[GGA-PBEsol] rhombohedral MoTa₄ [No. 166]: unit cell volume (hexagonal axes, 15 atoms) = 256.5 Å³
[rev-vdW-DF2] monoclinic SnPO₃ [No. 12]: unit cell volume = 331.5 Å³, number of atoms in the cell = 20
[optPBE-vdW] orthorhombic CuRh₂Si [No. 71]: unit cell volume = 103.7 Å³, number of atoms in the cell = 8
[GGA-PBEsol] tetragonal ordered Zr₄Zn₀.₅Cd₀.₅Ga [No. 89]: unit cell volume (12 atoms) = 241.1 Å³
[r²SCAN] orthorhombic InCu₃La₃ [No. 63]: unit cell volume = 676.2 Å³, number of formula units Z = 4
[rev-vdW-DF2] Sr3Ta2HfO9 [P-3m1]: unit cell volume (15 atoms) = 201.8 Å³
[HSE] rhombohedral zinc oxide (ZnO) [No. 160]: unit cell volume (hexagonal axes, Z = 12) = 288.7 Å³
[r2SCAN+rVV10] trigonal Ta₂InS₄ [No. 156]: unit cell volume = 141.5 Å³, number of formula units Z = 1, volume per atom = 20.21 Å³